| formula | method | unit-cell volume (Z = 1) [Å³] |
|---|---|---|
| CuAu-ordered CuInS2 | PET-OMAD-S (machine-learned potential) | 83.09 |